Compound, Symmetry, Case, Method, Remark, Magnetic moment per atom [μB per atom]
tetragonal Ba3B2, I4/mmm, -, DFT-r2SCAN, -, 0.00
CaCuFeGe2, I-4m2, +1.2% biaxial strain in the (001) plane, MN15-L, not the ground state, 0.61
Co2AgAl, P3m1, -, v2-sregTM, -, 0.85
orthorhombic Mn3Pd3Au2, Pmmm, -, DFT-r2SCAN, -, 0.62